First-principles data

| Formula | Symmetry | Theory | Result |
|---|---|---|---|
| YMg₂Cu₉ | P6₃/mmc, #194 | r²SCAN | percent change in lattice parameter a per 1% change in volume 0.34; per cent change in c-axis length for a unit-cell volume change of 1 per cent 0.32 |
| V₂Se₉ | C2/c, #15 | r²SCAN+rVV10 | percent change in lattice parameter a per 1% change in volume 0.24; axial strain εb (%) at a volume strain of 1% 0.49; per cent change in c-axis length for a unit-cell volume change of 1 per cent 0.30 |
| CaNbO3 | Pnma | r²SCAN | percent change in lattice parameter a per 1% change in volume 0.30; axial strain εb (%) at a volume strain of 1% 0.34; per cent change in c-axis length for a unit-cell volume change of 1 per cent 0.37 |
| anti-CdI2-type Ti2O | P-3m1 | r²SCAN | percent change in lattice parameter a per 1% change in volume 0.35; per cent change in c-axis length for a unit-cell volume change of 1 per cent 0.30 |
| orthorhombic CrB | - | r²SCAN | percent change in lattice parameter a per 1% change in volume 0.35; axial strain εb (%) at a volume strain of 1% 0.32; per cent change in c-axis length for a unit-cell volume change of 1 per cent 0.33 |
| rutile NbO₂ | P4₂/mnm, #136 | r²SCAN | percent change in lattice parameter a per 1% change in volume 0.29; per cent change in c-axis length for a unit-cell volume change of 1 per cent 0.42 |
| MoN | Pnma, #62 | r²SCAN | percent change in lattice parameter a per 1% change in volume 0.20; axial strain εb (%) at a volume strain of 1% 0.36; per cent change in c-axis length for a unit-cell volume change of 1 per cent 0.43 |
| LaNiSi2 | Cmcm | r²SCAN | percent change in lattice parameter a per 1% change in volume 0.41; axial strain εb (%) at a volume strain of 1% 0.29; per cent change in c-axis length for a unit-cell volume change of 1 per cent 0.30 |